Computed values

* rhombohedral Sc$_2$Tb (space group No. 166): DFT (r2SCAN) cell volume V (hexagonal axes, 9 atoms) 245.2 Å³, volume per atom 27.24 Å³
* Zn2Ga4Cr3Te12 (space group C2/m): r²SCAN+rVV10 unit-cell volume (Z = 2) 1224 Å³, volume per atom 29.15 Å³
* triclinic ThK$_2$Cs$_3$P$_3$ (space group No. 2): r²SCAN+rVV10 volume of the conventional unit cell 688.5 Å³, number of formula units Z 2
* hexagonal Zr$_3$LaN$_4$ (space group No. 194): DFT (r2SCAN) unit cell volume 212.2 Å³, number of formula units Z 2
* trigonal ReTaS$_2$Se$_2$ (space group No. 156): PBE+D3(BJ) cell volume (6 atoms) 114.5 Å³
* orthorhombic Al$_5$P$_2$AsSb$_2$ (space group No. 44): DFT (r2SCAN) volume of the conventional unit cell 485.1 Å³, number of formula units Z 2
* rhombohedral InZnSbTe (space group No. 160): r²SCAN+rVV10 unit-cell volume (hexagonal axes, 12 atoms) 380.2 Å³
* monoclinic ZnCdMg$_2$O$_4$ (space group No. 6): DFT (r2SCAN) volume of the unit cell 103.2 Å³, number of formula units Z 1